B2 CaHg was studied in DFT (r2SCAN), where its mean Bader charge on calcium atoms equals 1.36 e and its mean Bader charge on mercury atoms equals -1.36 e.
the Sc-Zn-Al compound Sc3Zn3Al (Imm2) was studied in DFT (r2SCAN), where its mean Bader charge on scandium atoms equals 1.39 e, its mean Bader charge on zinc atoms equals -1.39 e and its mean Bader charge on aluminum atoms equals 0.02 e.
Within DFT (r2SCAN), Li4RhGeO6 (C2) is found to have a mean Bader charge on lithium atoms of 0.90 e, a mean Bader charge on rhodium atoms of 1.56 e, a mean Bader charge on germanium atoms of 2.47 e and a mean Bader charge on oxygen atoms of -1.27 e.
Within DFT (r2SCAN), LiPd2Sn2 (P-3m1) is found to have a mean Bader charge on lithium atoms of 0.87 e, a mean Bader charge on palladium atoms of -0.84 e and a mean Bader charge on tin atoms of 0.41 e.
Li8IrO6 (R-3) was studied in DFT (r2SCAN), where its mean Bader charge on lithium atoms equals 0.88 e, its mean Bader charge on iridium atoms equals 1.61 e and its mean Bader charge on oxygen atoms equals -1.44 e.
Within DFT (r2SCAN), the Hf-Nb-Ga compound Hf2NbGa2 (P4/mbm) is found to have a mean Bader charge on hafnium atoms of 1.31 e, a mean Bader charge on niobium atoms of 0.22 e and a mean Bader charge on gallium atoms of -1.42 e.
Within DFT (r2SCAN), the La-In compound LaIn3 (P63/mmc) is found to have a mean Bader charge on lanthanum atoms of 1.26 e and a mean Bader charge on indium atoms of -0.42 e.
Within r2SCAN+rVV10, C16H10N4O2 (P-1) is found to have a mean Bader charge on carbon atoms of 0.31 e, a mean Bader charge on hydrogen atoms of 0.09 e, a mean Bader charge on oxygen atoms of -1.19 e and a mean Bader charge on nitrogen atoms of -0.86 e.
Within DFT (r2SCAN), the Sr-Cu-Ga compound SrCu2Ga3 (Cmcm) is found to have a mean Bader charge on strontium atoms of 1.33 e, a mean Bader charge on copper atoms of -0.30 e and a mean Bader charge on gallium atoms of -0.24 e.
Within r2SCAN+rVV10, C11H12ClF3N2O2RuS (P-1) is found to have a mean Bader charge on chlorine atoms of -0.60 e and a mean Bader charge on fluorine atoms of -0.68 e.
Within DFT (r2SCAN), LaAu4Al (Cmmm) is found to have a mean Bader charge on lanthanum atoms of 1.72 e, a mean Bader charge on gold atoms of -0.87 e and a mean Bader charge on aluminum atoms of 1.75 e.
the Sr-Ag-Ga compound Sr2AgGa2 (C2/m) was studied in DFT (r2SCAN), where its mean Bader charge on strontium atoms equals 1.33 e, its mean Bader charge on silver atoms equals -0.81 e and its mean Bader charge on gallium atoms equals -0.92 e.
KLaSiTe4 (P21) was studied in r2SCAN+rVV10, where its mean Bader charge on potassium atoms equals 0.83 e, its mean Bader charge on lanthanum atoms equals 1.75 e, its mean Bader charge on silicon atoms equals 0.93 e and its mean Bader charge on tellurium atoms equals -0.88 e.
Within DFT (r2SCAN), the manganese cobalt silicide MnCoSi2 (P21) is found to have a mean Bader charge on manganese atoms of 0.13 e, a mean Bader charge on cobalt atoms of -0.45 e and a mean Bader charge on silicon atoms of 0.16 e.
the thallium thorium fluoride Tl3ThF7 (Cm) was studied in DFT (r2SCAN), where its mean Bader charge on thallium atoms equals 0.88 e, its mean Bader charge on thorium atoms equals 2.99 e and its mean Bader charge on fluorine atoms equals -0.80 e.
C22H19CuN3O5S (P1) was studied in r2SCAN+rVV10, where its mean Bader charge on nitrogen atoms equals -1.38 e, its mean Bader charge on hydrogen atoms equals 0.11 e, its mean Bader charge on copper atoms equals 1.13 e, its mean Bader charge on carbon atoms equals 0.19 e, its mean Bader charge on oxygen atoms equals -1.29 e and its mean Bader charge on sulfur atoms equals 3.21 e.